Simulation summary

SevenNet-0 (machine-learned potential) gives CuSiAsO (R3m) a unit cell volume (hexagonal axes) of 198.3 Å³, a number of formula units Z of 3 and a volume per atom of 16.53 Å³.

optB88-vdW predicts that SrPt3P (I4mm) has a unit cell volume (Z = 2) of 188.7 Å³.